Calculated properties

## C7H14AgF3O3S4Si in P21, (001) surface, ending in H over half a plane of H, H, C and 2 H
r²SCAN+rVV10 results
cleavage energy Ecl: 9.1 meV/Å^2
half the trace of the surface stress tensor (tensile positive): 0.1 N/m